First-principles data

1. ScNi$_{4}$Sn (space group F$\bar{4}$3m), (110) slab, outermost layer a half-occupied layer of Ni, subsurface ScNi$_{2}$Sn: DFT (r2SCAN) work function 4.19 eV
2. Mn$_{2}$Al$_{3}$Si$_{2}$ (space group Cm), (010) slab, slab thickness = 4.5 Å: DFT (PBEsol) (remark: doubtful: the cells may differ in a second way, such as a distortion that only some of them made, so their differences needn't come from the stated change) work function 4.37 eV
3. Sc$_{2}$Ir$_{5}$SiB$_{2}$ (space group P4/mbm), (311) slab, outermost layer 2 Ir, subsurface B: DFT (r2SCAN) work function 4.61 eV
4. Mg6Cu2In (space group Immm), (111) surface: DFT-LDA work function 3.99 eV
5. LaIrGeN (space group P4/nmm), (100) slab, slab thickness = 12.1 Å: DFT (PBEsol) work function 3.32 eV
6. Zr$_{4}$Pt$_{13}$Au$_{3}$ (space group C2/m), (001) slab: DFT (r2SCAN) work function 5.09 eV
7. Sc$_{6}$IrAs$_{2}$ (space group P$\bar{6}$2m), (10$\bar{1}$0) slab, slab thickness = 12.6 Å: BEEF-vdW work function 3.27 eV
8. Ti$_{2}$GeSi$_{3}$ (space group C222$_{1}$), (130) slab: DFT (r2SCAN) work function 4.14 eV
9. La$_{2}$IrGe, film, in (100) orientation,, approximately 11 Å thick, indexed in the ordered unit cell, with Sc on the outermost La sites: hybrid DFT (HSE06) work function 3.33 eV
10. Ba$_{7}$CaIr$_{2}$O$_{12}$ (space group R32), (01$\bar{1}$2) slab, outermost layer 2 Ba (out of Ba$_{3}$Ca), subsurface O: DFT (r2SCAN) (remark: The ionisation energy lies outside the usual range, so it may be wrong) work function 1.27 eV
11. U$_{2}$Co$_{2}$In (space group P4/mbm), (100) slab, outermost layer U, subsurface Co: DFT (r2SCAN) work function 2.99 eV
12. LaRh$_{3}$ (space group R$\bar{3}$m), (10$\bar{1}$1) slab, outermost layer Rh, subsurface La: DFT (r2SCAN) work function 3.23 eV
13. YAg$_{2}$Zn$_{3}$ (space group P6/mmm), (10$\bar{1}$1) slab, outermost layer a half-occupied layer of Ag, subsurface Zn: DFT (r2SCAN) work function 4.10 eV
14. Sc$_{5}$Sn$_{3}$ (space group P6$_{3}$/mcm), (0001) slab, outermost layer 2 Sc, subsurface Sc$_{3}$Sn$_{3}$: DFT (r2SCAN) work function 2.34 eV
15. hexagonal UPt$_{3}$, (0001) slab, slab thickness = 9.9 Å: DFT (r2SCAN) (remark: doubtful: the cell isn't fully relaxed) work function 4.41 eV
16. MgZr2Au3, (101) film, about 12 Å thick ({301} on the underlying tetragonal axes), with Hg for the outermost Au: DFT (r2SCAN) work function 3.82 eV